TlMnF3 [Pm-3m, #221], -2% uniaxial deformation along [001]
functional: LDA+U
net moment: 0.00 μB per atom

Lu2TlC [P63/mmc]
functional: DFT (r2SCAN)
unscreened plasma energy of free electrons: 3.49 eV
least unscreened plasma energy over polarisations: 0.65 eV
lowest plasmon: 7.48 eV
plasmonic quality −ε1/ε2 at 633 nm: 0.09
sunlight absorbed by an opaque piece: 49 %
daylight through a 10 nm film: 40 %